Computed values

| Crystal | Space group | System | Theory | Remark | Result |
|---|---|---|---|---|---|
| pyrochlore Ca2Ta2O7 | - | T/K = 300 | r²SCAN | - | κL 3.4 W m⁻¹ K⁻¹; lattice thermal conductivity without isotope scattering 3.4 W m⁻¹ K⁻¹; κL at 100 nm grain size 2.8 W m⁻¹ K⁻¹; lattice component of thermal diffusivity 1.3 mm²/s; volumetric specific heat at constant volume 2.52 MJ/(m³ K); heat-capacity-weighted phonon–phonon linewidth in per cent of frequency 3.7 |
| ScAlO3 | P21/m | T/K = 300 | r²SCAN | - | lattice thermal conductivity κL in the a direction 25 W m⁻¹ K⁻¹; lattice contribution to the b-axis thermal conductivity 37 W m⁻¹ K⁻¹; lattice thermal conductivity κl in the c direction 26 W m⁻¹ K⁻¹ |
| Er2O2(CN2) | P-3m1 | T/K = 600 | r²SCAN | - | κL 4.0 W m⁻¹ K⁻¹; lattice thermal conductivity without isotope scattering 4.0 W m⁻¹ K⁻¹; κL at 100 nm grain size 3.4 W m⁻¹ K⁻¹; lattice component of thermal diffusivity 1.5 mm²/s; volumetric specific heat at constant volume 2.71 MJ/(m³ K); heat-capacity-weighted phonon–phonon linewidth in per cent of frequency 6.3 |
| As2OS2 | P1 | T/K = 300 | r2SCAN+rVV10 | - | κL 1.5 W m⁻¹ K⁻¹; lattice thermal conductivity without isotope scattering 1.5 W m⁻¹ K⁻¹; κL at 100 nm grain size 1.2 W m⁻¹ K⁻¹; lattice component of thermal diffusivity 0.87 mm²/s; volumetric specific heat at constant volume 1.73 MJ/(m³ K); heat-capacity-weighted phonon–phonon linewidth in per cent of frequency 2.6 |
| Nb3S4 | P63/m | at 600 K | r²SCAN | metallic, and in good metals electrons carry most of the heat; by r2SCAN, their part is 1.9 W/(m K) at 300 K; the lattice part leaves out scattering by electrons, so may be too high | κL 3.9 W m⁻¹ K⁻¹; lattice thermal conductivity without isotope scattering 3.9 W m⁻¹ K⁻¹; κL at 100 nm grain size 3.1 W m⁻¹ K⁻¹; lattice component of thermal diffusivity 1.9 mm²/s; volumetric specific heat at constant volume 2.05 MJ/(m³ K); heat-capacity-weighted phonon–phonon linewidth in per cent of frequency 1.6 |
| CsGdP4O12 | P21/c | T/K = 300 | r²SCAN | - | lattice thermal conductivity κL in the a direction 1.0 W m⁻¹ K⁻¹; lattice contribution to the b-axis thermal conductivity 1.3 W m⁻¹ K⁻¹; lattice thermal conductivity κl in the c direction 1.5 W m⁻¹ K⁻¹ |
| Cd2Si2AsP3 | C2 | at 300 K | r²SCAN | - | lattice thermal conductivity κL in the a direction 9.9 W m⁻¹ K⁻¹; lattice contribution to the b-axis thermal conductivity 10 W m⁻¹ K⁻¹; lattice thermal conductivity κl in the c direction 10 W m⁻¹ K⁻¹ |
| BaCaO2 | Pnma | T/K = 600 | r²SCAN | - | κL 2.0 W m⁻¹ K⁻¹; lattice thermal conductivity without isotope scattering 2.0 W m⁻¹ K⁻¹; κL at 100 nm grain size 1.7 W m⁻¹ K⁻¹; lattice component of thermal diffusivity 0.87 mm²/s; volumetric specific heat at constant volume 2.28 MJ/(m³ K); heat-capacity-weighted phonon–phonon linewidth in per cent of frequency 6.5 |
| Na5Y4Si4O16F | I-4 | T/K = 300 | r²SCAN | - | lattice thermal conductivity κL in the a direction 1.6 W m⁻¹ K⁻¹; lattice contribution to the b-axis thermal conductivity 1.6 W m⁻¹ K⁻¹; lattice thermal conductivity κl in the c direction 1.9 W m⁻¹ K⁻¹ |
| CoFeS2 | Aem2 | T/K = 300 | r2SCAN+rVV10 | - | lattice thermal conductivity κL in the a direction 12 W m⁻¹ K⁻¹; lattice contribution to the b-axis thermal conductivity 12 W m⁻¹ K⁻¹; lattice thermal conductivity κl in the c direction 2.5 W m⁻¹ K⁻¹ |
| Sr3In(BO3)3 | R-3 | T/K = 600 | r²SCAN | - | lattice thermal conductivity κL in the a direction 1.1 W m⁻¹ K⁻¹; lattice contribution to the b-axis thermal conductivity 1.1 W m⁻¹ K⁻¹; lattice thermal conductivity κl in the c direction 1.4 W m⁻¹ K⁻¹ |
| CoMn3O8 | P63mc | T/K = 600 | r2SCAN+U | - | κL 13 W m⁻¹ K⁻¹; lattice thermal conductivity without isotope scattering 13 W m⁻¹ K⁻¹; κL at 100 nm grain size 8.5 W m⁻¹ K⁻¹; lattice component of thermal diffusivity 3.4 mm²/s; volumetric specific heat at constant volume 3.79 MJ/(m³ K); heat-capacity-weighted phonon–phonon linewidth in per cent of frequency 1.2 |